Computed values

According to DFT-r2SCAN, FeCo3Al2 in P4/mmm has a colour CIELAB (L*) of 78, a colour CIELAB (a*) of 1, a colour CIELAB (b*) of -2 and a colour CIELAB (C*) of 3.
According to DFT-r2SCAN, HoAgSn in P63mc has a colour CIELAB (L*) of 79, a colour CIELAB (a*) of -1, a colour CIELAB (b*) of 8 and a colour CIELAB (C*) of 8.
At the DFT-r2SCAN level, La3Ru2Ge4 in #12 shows a colour CIELAB (L*) of 73, a colour CIELAB (a*) of 1, a colour CIELAB (b*) of 0.00 and a colour CIELAB (C*) of 1.
At the DFT-r2SCAN level, Sc4GaC2Bi in P-6m2 shows a colour CIELAB (L*) of 75, a colour CIELAB (a*) of -1, a colour CIELAB (b*) of 8 and a colour CIELAB (C*) of 8.
At the DFT-r2SCAN level, BaZn5 in #63 shows a colour CIELAB (L*) of 82, a colour CIELAB (a*) of -2, a colour CIELAB (b*) of 0.00 and a colour CIELAB (C*) of 2.
According to DFT-r2SCAN, ThSi2-type YSi2 in I41/amd has a colour CIELAB (L*) of 84, a colour CIELAB (a*) of -1, a colour CIELAB (b*) of 7 and a colour CIELAB (C*) of 7.
At the DFT-r2SCAN level, HfTi2 in #191 shows a colour CIELAB (L*) of 81, a colour CIELAB (a*) of 0.00, a colour CIELAB (b*) of 4 and a colour CIELAB (C*) of 4.
At the DFT-r2SCAN level, PrPd2Si in #62 shows a colour CIELAB (L*) of 78, a colour CIELAB (a*) of -2, a colour CIELAB (b*) of 8 and a colour CIELAB (C*) of 8.
At the DFT-r2SCAN level, Y3Zn9Ge2 in #71 shows a colour CIELAB (L*) of 81, a colour CIELAB (a*) of -2, a colour CIELAB (b*) of 0.00 and a colour CIELAB (C*) of 2.
At the DFT-r2SCAN level, Ni4Rh4Pt in #139 shows a colour CIELAB (L*) of 88, a colour CIELAB (a*) of -1, a colour CIELAB (b*) of 1 and a colour CIELAB (C*) of 2.
At the DFT-r2SCAN level, PdCuAu14 in #123 shows a colour CIELAB (L*) of 81, a colour CIELAB (a*) of 5, a colour CIELAB (b*) of 9 and a colour CIELAB (C*) of 11.
At the DFT-r2SCAN level, Fe2NbGa in #123 shows a colour CIELAB (L*) of 81, a colour CIELAB (a*) of -1, a colour CIELAB (b*) of 3 and a colour CIELAB (C*) of 4.
According to DFT-r2SCAN, Ca5In4Ga in #123 has a colour CIELAB (L*) of 82, a colour CIELAB (a*) of 9, a colour CIELAB (b*) of 4 and a colour CIELAB (C*) of 10.
According to DFT-r2SCAN, MgIr3B4 in #63 has a colour CIELAB (L*) of 73, a colour CIELAB (a*) of -2, a colour CIELAB (b*) of -2 and a colour CIELAB (C*) of 2.
At the DFT-r2SCAN level, Mg2Ga7 in P-31m shows a colour CIELAB (L*) of 91, a colour CIELAB (a*) of 1, a colour CIELAB (b*) of -3 and a colour CIELAB (C*) of 3.
According to DFT-r2SCAN, Mg8Ag in I4/mmm has a colour CIELAB (L*) of 96, a colour CIELAB (a*) of 0.00, a colour CIELAB (b*) of 0.00 and a colour CIELAB (C*) of 0.00.